Simulation summary

At the r2SCAN+rVV10 with HSE06 band edges level, half-Heusler YPtSb (110) deposited on monoclinic PrCuS2 (001) (remark: 4f levels left out) shows a valence band step from PrCuS2 to YPtSb of 1.77 eV and a conduction band step from PrCuS2 to YPtSb of 0.36 eV.
At the r2SCAN meta-GGA level, Zr6As2N [C2/m, no. 12] shows a shear modulus G of 73.1 GPa, a Young's modulus of 187 GPa, a Poisson's ratio of 0.28, a D_calc of 7.05 g/cc, a bulk modulus of 141 GPa and an A^U of 0.27.
According to r2SCAN meta-GGA, Ag5YSr2S6 [C2/m, no. 12] has an E_above_hull of 0.0 meV per atom, a cohesive energy per atom of 4.06 eV atom⁻¹ and a D_calc of 5.34 g/cc.
According to r2SCAN meta-GGA, GaAu2RhBa8 [Cmmm, no. 65] has a (ρλ)_max (worst transport axis) of 51.9 ×10⁻¹⁶ Ω m².
At the r2SCAN+rVV10 level, the monoclinic CuAl (11-2)/cubic BeSe (110) interface (remark: this method failed a lab check: work of separation) shows a work of separation of 0.705 J m⁻².
At the DFT (PBEsol) level, CrNb3RuN5 [Imm2, no. 44] shows a magnetic moment of 0.28 Bohr magnetons per atom.
At the MS1 level, HfLaSbO6 [P312, no. 149] shows a median energy of optical transitions of 9.133 eV.
At the r2SCAN+U level, nickel(II) metavanadate [P4_2/mnm, no. 136] shows an avg. Bader charge (Ni) of 1.41 e, an avg. Bader charge (V) of 2.41 e and an avg. Bader charge (O) of -1.04 e.
According to r2SCAN+U, FeCo4La2Sr3O15 [P1, no. 1] has an avg. Bader charge (Sr) of 1.63 e, an avg. Bader charge (La) of 2.18 e, an avg. Bader charge (Co) of 1.70 e, an avg. Bader charge (Fe) of 1.94 e and an avg. Bader charge (O) of -1.20 e.
According to r2SCAN+rVV10, the hexagonal FeSn (0001)/TiO2 (101) (P4_2/mnm) interface, fit 2 has a shortest distance across the interface of 2.06 Å and a dipole-induced potential shift at the interface of 0.134 eV.
According to r2SCAN meta-GGA, Sr2Al [I4/mmm] has an average volume of strontium atoms by Bader partitioning of 28.8 Å³ and an average volume of aluminum atoms by Bader partitioning of 59.2 Å³.
According to r2SCAN+rVV10, amorphous Sb31Ge7Se62 (remark: a learned potential made the glass; its conductivities tend to be high) has a Cahill-Pohl minimum thermal conductivity at 300 K of 0.27 W/(m·K), a Cahill–Pohl κ_min(T → ∞) of 0.27 W/(m·K), a longitudinal elastic wave speed of 2.27 km s⁻¹ and a shear sound velocity of 1.24 km s⁻¹.